Calculations on K3NdV2O8 [P21/m] with HSE06 hybrid DFT yield an electronic permittivity of 3.09, a refractive index of 1.76, a birefringence of 0.071, a reflectance below the gap of 0.075 and an electronic polarisability of 21.7 Å³ per formula unit.
Calculations on sodium octafluoroprotactinate(V) [I4/mmm] with r2SCAN meta-GGA yield an electronic permittivity of 2.19, an ionic permittivity of 3.94, a refractive index of 1.48, a birefringence of 0.011, a reflectance below the gap of 0.038 and an electronic polarisability of 10.8 Å³ per formula unit.
Calculations on LiPb2B5O10 [P21/m] with r2SCAN meta-GGA yield an electronic permittivity of 3.39, an ionic permittivity of 19.7, a refractive index of 1.84, a birefringence of 0.042, a reflectance below the gap of 0.088 and an electronic polarisability of 21.6 Å³ per formula unit.
Calculations on ZnGaON [Pca21] with HSE06 hybrid DFT yield an electronic permittivity of 4.44, a refractive index of 2.11, a birefringence of 0.057, a reflectance below the gap of 0.127 and an electronic polarisability of 5.91 Å³ per formula unit.